Simulation summary

## CsCl-type AuCs (Pm-3m, #221)
DFT (r2SCAN) results
crystal density: 7.01 g cm⁻³
cohesive energy: 2.41 eV/atom
lab value: density = 7.065 g/cm³ (CsCl type)

## Cd2MnSeTe2 (Imm2, #44), -3% biaxial strain in the (001) plane
DFT (PBEsol) results
largest single-site spin moment (m_max): 4.230 Bohr magnetons
ΔE vs. the undeformed cell: 7.581 meV atom⁻¹
average in-plane stress (tensile positive): -1.336 GPa

## Ga2InN4Sc (R-3m, #166)
DFT (r2SCAN) results
calculated energy band gap: 1.87 eV

## HfS2, sheet, two layers, turned 180°, S over S
DFT (LDA) results
calculated min. direct gap: 1.738 eV

## BeCaPt (I4_1md, #109)
r2SCAN+rVV10 results
enthalpy of formation: -0.68 eV/atom

## CuPbS3Sc (C2/m, #12)
DFT (r2SCAN) results
cell volume per atom: 21.5 A^3/atom

## Li3SbTe8 (I4/mmm)
r2SCAN+rVV10 results
enthalpy of formation: -0.38 eV/atom

## BiGeSbTe4 (R3m, #160), sheet, 2 layers
DFT (LDA) results
cleavage energy Ecl: 0.46 J/m²

## GdPt2Si2 (P4/nmm)
DFT (PBE) results
max. atomic moment: 6.97 Bohr magnetons
saturation magnetization: 0.00 T
unsigned degree of spin polarisation at EF: 0.0 %
E(lowest non-FM order) − E(FM): -5 meV per magnetic atom

## Li2SeO4·H2O (P2_1, #4)
DFT (r2SCAN) results
magnetic moment: 0.00 μ_B/atom

## Al4CoOs3 (Im-3m, #229)
DFT (PBEsol) results
calculated energy band gap: 0.00 eV

## NaO2Tb (I4_1/amd, #141)
DFT (r2SCAN) results
crystal density: 6.48 g cm⁻³
energy above the convex hull of competing phases: -120 meV atom⁻¹

## BiSb4Ti5 (P-3m1, #164)
DFT (r2SCAN) results
crystal density: 6.93 g cm⁻³
energy above the convex hull of competing phases: 12 meV atom⁻¹
cohesive energy: 4.08 eV/atom
DOS at EF: 0.77 per eV per atom

## RhRu (P-3m1, #164)
PET-MAD-S 1.6 (machine-learned potential) results
lowest zone-center optical phonon frequency (negative if imaginary): 106.7 cm-1

## Au3Se2Tl (P-3m1, #164)
r2SCAN, of the electrons alone results
n_max − n_min: 0.763
RI: 3.307

## Tl2CuCoCl6 (Cmc21)
r2SCAN+U+rVV10 results
max. atomic moment: 2.59 Bohr magnetons
saturation magnetization: 0.10 T
E(lowest non-FM order) − E(FM): 7 meV per magnetic atom

## N4TaTi2Zr (P4mm, #99)
MACE-MPA-0 (machine-learned potential) results
lowest zone-center optical phonon frequency (negative if imaginary): 88.55 cm-1

## CsCrCl3 (C2/c)
r2SCAN+U+rVV10 results
calculated energy band gap: 1.62 eV

## EuB2OF6 (P-1)
r2SCAN+rVV10 results
remark: the magnetic order is undecided
max. atomic moment: 6.83 Bohr magnetons
saturation magnetization: 0.74 T
E(lowest non-FM order) − E(FM): 0.0 meV per magnetic atom

## Cl2Ge (P2_1/c, #14)
rev-vdW-DF2 results
calculated energy band gap: 2.72 eV

## WP2H (R-3m)
r2SCAN+rVV10 results
cell volume per atom: 14.7 A^3/atom

## B2 RuTi (Pm-3m, #221)
DFT (PBEsol) results
remark: without LO-TO splitting
highest-frequency Γ mode without LO–TO splitting: 231 cm-1

## IrLiS2 (Pnma, #62)
DFT (r2SCAN) results
crystal density: 7.24 g cm⁻³
energy above the convex hull of competing phases: 48 meV atom⁻¹
cohesive energy: 4.49 eV/atom

## Mo2S3Se (P2_1/m, #11), sheet, 2 layers
MACE-MPA-0+D3(BJ) (machine-learned potential) results
cleavage energy Ecl: 0.56 J/m²

## CuI, doped with 10^19.25 cm⁻³ Se, grown at 250 °C with anion share 0.69
VASP (PBEsol with hybrid band edges) results
log₁₀(p/cm⁻³): 18.45
compensating charge density (log10 of the value in cm⁻³): 18.95
log₁₀(solubility/cm⁻³): 15.92
supersaturation expressed as a chemical potential difference: 0.182 eV

## NbSbSi (P4/nmm, #129)
DFT (r2SCAN) results
minimum over directions of the r2SCAN phonon-limited resistivity ρ at 300 K: 17.21 μΩ·cm

## ScNb4GaB2 (I4/mcm)
DFT (r2SCAN) results
enthalpy of formation: -0.38 eV/atom

## Eu3Cu2P2N (R-3m)
DFT (PBE) results
max. atomic moment: 6.67 Bohr magnetons
saturation magnetization: 1.56 T
unsigned degree of spin polarisation at EF: 92 %
E(lowest non-FM order) − E(FM): 21 meV per magnetic atom

## Cl8S4Se4 (I4, #79)
r2SCAN+D4 results
enthalpy of formation: -0.06 eV/atom

## B6CoTaZr (Pmma, #51)
DFT (r2SCAN) results
rigidity modulus: 211 GPa
tensile modulus: 506 GPa

## Na2PbPoSe4 (Cmmm, #65)
r2SCAN+rVV10 results
crystal density: 6.25 g cm⁻³
cohesive energy: 3.02 eV/atom
DOS at EF: 0.025 per eV per atom

## Mo2N2TaW (P4mm, #99)
r2SCAN+SOC results
near-Fermi-level density of states (DOS, window half-width ≈ 0.2 eV): 0.356 states/eV per atom